DFT results

CrGa3Mg2S8 (No. 166) was studied in r2SCAN meta-GGA, where its electron effective mass m* equals 0.41 mₑ. Within r2SCAN+rVV10, KGdHgS3 (Cmcm) is found to have an electron effective mass m* of 0.37 mₑ. Within vdW-DF2, BiSrK (No. 216) is found to have an electron effective mass m* of 0.13 mₑ. ordered C2Se0.5S2.5 (No. 7) (pressurized to 2 GPa) was studied in rVV10, where its electron effective mass m* equals 0.82 mₑ. Mo2FeAgO8 (No. 15) was studied in r2SCAN+U, where its electron effective mass m* equals 4.10 mₑ. Within r2SCAN meta-GGA, Cu2C2N2SeS (No. 156) ((2,2) superlattice) (remark: doubtful) is found to have an electron effective mass m* of 1.06 mₑ. Within r2SCAN meta-GGA, AgYSrSe3 (No. 63) is found to have an electron effective mass m* of 0.70 mₑ. PaK2Br6 (No. 14) was studied in r2SCAN+rVV10, where its electron effective mass m* equals 25.00 mₑ. Within DFT (PBEsol), NbLaMg2O6 (No. 87) is found to have an electron effective mass m* of 0.33 mₑ. Within PBEsol+D3(BJ), C32H22CuN8O4S4 (No. 1) (remark: doubtful: the gap is so narrow that the bands may be inverted) is found to have an electron effective mass m* of 2.84 mₑ. Within TM, Bi2CaO6 (No. 162) (+1% equibiaxial strain in (10-10), other strain components zero) is found to have an electron effective mass m* of 0.34 mₑ. Within r2SCAN+U, CrMnGeF6 (No. 9) is found to have an electron effective mass m* of 4.00 mₑ.